Within r2SCAN + spin-orbit coupling, holes in orthorhombic SrCa2Te3 (Immm) is found to have a peak relaxation-time-normalized power factor at room temperature of 5.1 ×10¹⁰ W/(m K² s), a peak relaxation-time-normalized power factor at 600 K of 14 ×10¹⁰ W/(m K² s) and a peak relaxation-time-normalized power factor at 900 K of 24 ×10¹⁰ W/(m K² s). Electrons in CdZnSi2P4 (I-4) was studied in HSE06 + spin-orbit coupling, where its (S²σ/τ)_max at room temperature subject to abs(S) ≥ 100 μV/K equals 9.9 ×10¹⁰ W/(m K² s). Within r2SCAN + spin-orbit coupling, holes in alpha-Hg2MoO4 is found to have a peak relaxation-time-normalized power factor at room temperature of 12 ×10¹⁰ W/(m K² s), a peak relaxation-time-normalized power factor at 600 K of 29 ×10¹⁰ W/(m K² s) and a peak relaxation-time-normalized power factor at 900 K of 39 ×10¹⁰ W/(m K² s). Holes in Sr4Cu2O7 (P21/c) was studied in r2SCAN + spin-orbit coupling (remark: The undoped crystal's own electrons and holes change the coefficient by 10 μV/K or more up to 10¹⁹ per cm³ at 900 K, and the second set's often at heavier doping and lower temperature too. Those values hang on the gap, and on giving electrons and holes the same relaxation time. r2SCAN usually makes a gap too narrow), where its peak relaxation-time-normalized power factor at room temperature equals 6.8 ×10¹⁰ W/(m K² s).